Calculated properties

Ba2GeBi5 (space group #107) by r2SCAN+rVV10 -> states at the Fermi level per eV per atom of its element (Ba 5d) 0.43, states at the Fermi level per eV per atom of its element (Ge 4s) 0.047, states at the Fermi level per eV per atom of its element (Ge 4p) 0.41, states at the Fermi level per eV per atom of its element (Bi 6s) 0.058, states at the Fermi level per eV per atom of its element (Bi 6p) 0.67
Ti4NiBi2 (space group #140) by DFT-r2SCAN -> states at the Fermi level per eV per atom of its element (Ti 3d) 0.58, states at the Fermi level per eV per atom of its element (Ni 3d) 0.28, states at the Fermi level per eV per atom of its element (Bi 6s) 0.004, states at the Fermi level per eV per atom of its element (Bi 6p) 0.057
Ho6MnBi2 (space group #189) by r2SCAN+rVV10 -> states at the Fermi level per eV per atom of its element (Ho 5d) 0.43, states at the Fermi level per eV per atom of its element (Mn 3d) 0.11, states at the Fermi level per eV per atom of its element (Bi 6s) 0.004, states at the Fermi level per eV per atom of its element (Bi 6p) 0.050
Ca3Zn4Ge4 (space group #71) by DFT-r2SCAN -> states at the Fermi level per eV per atom of its element (Ca 3d) 0.15, states at the Fermi level per eV per atom of its element (Zn 3d) 0.006, states at the Fermi level per eV per atom of its element (Ge 4s) 0.021, states at the Fermi level per eV per atom of its element (Ge 4p) 0.18
Mn2Al3Si2 (space group #8) by DFT-r2SCAN -> states at the Fermi level per eV per atom of its element (Mn 3d) 0.63, states at the Fermi level per eV per atom of its element (Al 3p) 0.15, states at the Fermi level per eV per atom of its element (Si 3p) 0.044
NiRu3Sb12 (space group #148) by r2SCAN+rVV10 -> states at the Fermi level per eV per atom of its element (Ni 3d) 0.12, states at the Fermi level per eV per atom of its element (Ru 4d) 1.00, states at the Fermi level per eV per atom of its element (Sb 5s) 0.017, states at the Fermi level per eV per atom of its element (Sb 5p) 0.55
Ca4NiAu (space group #15) by DFT-r2SCAN -> states at the Fermi level per eV per atom of its element (Ca 3d) 0.42, states at the Fermi level per eV per atom of its element (Ni 3d) 0.28, states at the Fermi level per eV per atom of its element (Au 5d) 0.031
La3Rh2Zn2Si4 (space group #71) by DFT-r2SCAN -> states at the Fermi level per eV per atom of its element (La 5d) 0.56, states at the Fermi level per eV per atom of its element (La 4f) 0.095, states at the Fermi level per eV per atom of its element (Rh 4d) 0.56, states at the Fermi level per eV per atom of its element (Zn 3d) 0.011, states at the Fermi level per eV per atom of its element (Si 3p) 0.47
Y4CuAg (space group #123) by DFT-r2SCAN -> states at the Fermi level per eV per atom of its element (Y 4d) 0.88, states at the Fermi level per eV per atom of its element (Cu 3d) 0.15, states at the Fermi level per eV per atom of its element (Ag 4d) 0.071
Hf2Zr2N3 (space group #12) by DFT-r2SCAN -> states at the Fermi level per eV per atom of its element (Hf 5d) 0.56, states at the Fermi level per eV per atom of its element (Zr 4d) 0.43, states at the Fermi level per eV per atom of its element (N 2p) 0.099
LaAl3 (space group #194) by DFT-r2SCAN -> states at the Fermi level per eV per atom of its element (La 5d) 0.63, states at the Fermi level per eV per atom of its element (La 4f) 0.13, states at the Fermi level per eV per atom of its element (Al 3p) 0.25
Sr3Pd3Ga8 (space group #71) by DFT-r2SCAN -> states at the Fermi level per eV per atom of its element (Sr 4d) 0.23, states at the Fermi level per eV per atom of its element (Pd 4d) 0.14, states at the Fermi level per eV per atom of its element (Ga 4s) 0.025, states at the Fermi level per eV per atom of its element (Ga 4p) 0.27
AlTi4S8 (space group #166) by DFT-r2SCAN -> states at the Fermi level per eV per atom of its element (Al 3p) 0.016, states at the Fermi level per eV per atom of its element (Ti 3d) 0.78, states at the Fermi level per eV per atom of its element (S 3p) 0.058
LiRh3Si2 (space group P-3m1) by DFT-r2SCAN -> states at the Fermi level per eV per atom of its element (Rh 4d) 0.33, states at the Fermi level per eV per atom of its element (Si 3p) 0.17
ScZrCu6 (space group #25) by DFT-r2SCAN -> states at the Fermi level per eV per atom of its element (Sc 3d) 0.71, states at the Fermi level per eV per atom of its element (Zr 4d) 1.19, states at the Fermi level per eV per atom of its element (Cu 3d) 0.096
Ca3Ru4Ge4 (space group #217) by DFT-r2SCAN -> states at the Fermi level per eV per atom of its element (Ca 3d) 0.16, states at the Fermi level per eV per atom of its element (Ru 4d) 0.56, states at the Fermi level per eV per atom of its element (Ge 4s) 0.032, states at the Fermi level per eV per atom of its element (Ge 4p) 0.16
Fe2Pd5Au5 (space group #12) by DFT-r2SCAN -> states at the Fermi level per eV per atom of its element (Fe 3d) 1.33, states at the Fermi level per eV per atom of its element (Pd 4d) 0.30, states at the Fermi level per eV per atom of its element (Au 5d) 0.11
Ba4SrAg2 (space group #11) by DFT-r2SCAN -> states at the Fermi level per eV per atom of its element (Ba 5d) 1.02, states at the Fermi level per eV per atom of its element (Sr 4d) 0.68, states at the Fermi level per eV per atom of its element (Ag 4d) 0.026
MgPd4Ga2 (space group #9) by DFT-r2SCAN -> states at the Fermi level per eV per atom of its element (Pd 4d) 0.18, states at the Fermi level per eV per atom of its element (Ga 4s) 0.068, states at the Fermi level per eV per atom of its element (Ga 4p) 0.36
Ca2Zn3Ga (space group #8) by DFT-r2SCAN -> states at the Fermi level per eV per atom of its element (Ca 3d) 0.47, states at the Fermi level per eV per atom of its element (Zn 3d) 0.006, states at the Fermi level per eV per atom of its element (Ga 4s) 0.025, states at the Fermi level per eV per atom of its element (Ga 4p) 0.37
ScGa2 (space group #74) by DFT-r2SCAN -> states at the Fermi level per eV per atom of its element (Sc 3d) 1.00, states at the Fermi level per eV per atom of its element (Ga 4s) 0.027, states at the Fermi level per eV per atom of its element (Ga 4p) 0.21
Sr2Ag2In (space group #15) by DFT-r2SCAN -> states at the Fermi level per eV per atom of its element (Sr 4d) 0.60, states at the Fermi level per eV per atom of its element (Ag 4d) 0.058, states at the Fermi level per eV per atom of its element (In 5s) 0.023, states at the Fermi level per eV per atom of its element (In 5p) 1.27
PdPt9Sb2 (space group #123) by DFT-r2SCAN -> states at the Fermi level per eV per atom of its element (Pd 4d) 0.84, states at the Fermi level per eV per atom of its element (Pt 5d) 0.75, states at the Fermi level per eV per atom of its element (Sb 5s) 0.049, states at the Fermi level per eV per atom of its element (Sb 5p) 0.11
Zr6Fe5Co (space group #71) by DFT-r2SCAN -> states at the Fermi level per eV per atom of its element (Zr 4d) 0.39, states at the Fermi level per eV per atom of its element (Fe 3d) 0.35, states at the Fermi level per eV per atom of its element (Co 3d) 0.19
YRu2Ga3 (space group #63) by DFT-r2SCAN -> states at the Fermi level per eV per atom of its element (Y 4d) 0.50, states at the Fermi level per eV per atom of its element (Ru 4d) 0.90, states at the Fermi level per eV per atom of its element (Ga 4s) 0.023, states at the Fermi level per eV per atom of its element (Ga 4p) 0.23
Ba3Pt7Au2 (space group #166) by DFT-r2SCAN -> states at the Fermi level per eV per atom of its element (Ba 5d) 0.18, states at the Fermi level per eV per atom of its element (Pt 5d) 0.60, states at the Fermi level per eV per atom of its element (Au 5d) 0.13
YZn11Al (space group #12) by DFT-r2SCAN -> states at the Fermi level per eV per atom of its element (Y 4d) 0.58, states at the Fermi level per eV per atom of its element (Zn 3d) 0.006, states at the Fermi level per eV per atom of its element (Al 3p) 0.25
BaSi (space group Pnma) by DFT-r2SCAN -> states at the Fermi level per eV per atom of its element (Ba 5d) 0.23, states at the Fermi level per eV per atom of its element (Si 3p) 0.087
Au4In3Sn3 (space group #8) by DFT-r2SCAN -> states at the Fermi level per eV per atom of its element (Au 5d) 0.086, states at the Fermi level per eV per atom of its element (In 5s) 0.11, states at the Fermi level per eV per atom of its element (In 5p) 0.26, states at the Fermi level per eV per atom of its element (Sn 5s) 0.089, states at the Fermi level per eV per atom of its element (Sn 5p) 0.37
Ca4BiSbN (space group I4mm) by r2SCAN+rVV10 -> states at the Fermi level per eV per atom of its element (Ca 3d) 0.15, states at the Fermi level per eV per atom of its element (Bi 6s) 0.004, states at the Fermi level per eV per atom of its element (Bi 6p) 0.95, states at the Fermi level per eV per atom of its element (Sb 5s) 0.005, states at the Fermi level per eV per atom of its element (Sb 5p) 0.71, states at the Fermi level per eV per atom of its element (N 2p) 0.49
Na3Ba7Pt2 (space group #65) by DFT-r2SCAN -> states at the Fermi level per eV per atom of its element (Ba 5d) 0.79, states at the Fermi level per eV per atom of its element (Pt 5d) 0.058
VFe8 (space group I4/mmm) by DFT-r2SCAN -> states at the Fermi level per eV per atom of its element (V 3d) 0.36, states at the Fermi level per eV per atom of its element (Fe 3d) 0.48